Computed values

We ran RPBE on cubic CrZrF6 (No. 225) (remark: another spin order may be lower) and found that its magnetic moment is 4.0 μB per formula unit.
When Tl2AcPu3O12 (C2/m) is calculated with r²SCAN+U, the magnetic moment is 1.00 μB per formula unit.
We ran r²SCAN+rVV10 on monoclinic GaAl3P4 (No. 14) and found that its magnetic moment is 0.00 μB per formula unit.
We ran r2SCAN on monoclinic AgZnInTe3 (No. 8) and found that its magnetic moment is 0.00 μB per formula unit.
When monoclinic Rb2GdThO3N (No. 6) is calculated with r²SCAN+rVV10, the magnetic moment is 0.00 μB per formula unit.
When monoclinic Cu2CdSnO4 (No. 5) is calculated with PBEsol+D3(BJ), the magnetic moment is 0.00 μB per formula unit.
When orthorhombic Ta2SnVS8 (No. 25) is calculated with r²SCAN+D3(BJ) (remark: doubtful; another spin order may be lower), the magnetic moment is 1.58 μB per formula unit.
When tetragonal W3B4 (No. 115) is calculated with r2SCAN, the magnetic moment is 0.00 μB per formula unit.
We ran r²SCAN+rVV10 on Nd5AlTe4 (I4/m) (remark: 4f moments left out) and found that its magnetic moment is 0.00 μB per formula unit.
When CuSc2S4 (Fd-3m) is calculated with r2SCAN, the magnetic moment is 0.00 μB per formula unit.
When orthorhombic Sr5VSb4 (No. 36) is calculated with r2SCAN (remark: the magnetic order is undecided), the magnetic moment is 3.0 μB per formula unit.
When HfCr6Ge5As (Pm) is calculated with r2SCAN, the magnetic moment is 0.00 μB per formula unit.